First-principles data

[HSE06 hybrid DFT] Au2Co2TeO6 [C2/m, #12], under biaxial strain of +3% in the (010) plane: net magnetization = 0.55 μB per atom
[r2SCAN meta-GGA] BaAl2Sb2O7 [R32, #155]: centroid of the Ba-projected phonon DOS = 84 cm^-1, centroid of the Al-projected phonon DOS = 484 cm^-1, centroid of the Sb-projected phonon DOS = 167 cm^-1, centroid of the O-projected phonon DOS = 445 cm^-1
[r2SCAN meta-GGA] Y4CuSe2S [P2/m, #10]: elastic constant C11 = 128 GPa, elastic constant C12 = 43.8 GPa, elastic constant C13 = 53.6 GPa, elastic constant C22 = 136 GPa, elastic constant C23 = 58.0 GPa, elastic constant C33 = 117 GPa
[r2SCAN+rVV10] Mg(OH)2/BiITe van der Waals heterostructure: binding energy per unit area = 11.7 meV/Å^2, separation between the two sheets = 2.62 Å, interfacial dipole step ΔV = -0.158 eV
[r2SCAN meta-GGA] (100)-oriented SrMgB2O5 surface [P21/c, #14], top layer O, then O and SrB: filled surface-state position with respect to the VB maximum = 0.35 eV, unoccupied surface-state position below the conduction band edge = 0.20 eV, direction-averaged surface stress (tensile positive) = -0.7 N/m
[r2SCAN meta-GGA] (221)-oriented V6GeP surface [Pm-3, #200]: WF = 3.99 eV
[HISS+SOC] ScHfRuPt [F-43m], on the lattice of ScHfRuCo: computed bandgap energy = 0.00 eV
[HSE06+D3] Ge2H4O2SSe [Pc, #7]: cell volume per atom = 14.9 Å³/atom
[r2SCAN+rVV10] tetragonal CuAl2(110)/monoclinic Co2Al9(101) junction: work of interfacial separation = 2.68 J/m², shortest nearest-neighbour distance across the interface = 2.30 Å, work function difference (film minus the substrate) = 0.279 eV
[TM] Cu9CoSb2 [P-3m1]: near-E_F spin polarization = -46.70 %, highest spin moment of any atom = 1.487 Bohr magnetons
[r2SCAN meta-GGA] (011)-oriented Hf3GaN surface [Cmcm, #63]: γ_surf = 2.15 J/m²
[HSE06 hybrid DFT] BaTiNb2O8 [P-3m1, #164] (remark: without LO-TO splitting): maximum zone-center phonon frequency (no LO-TO splitting) = 980 cm^-1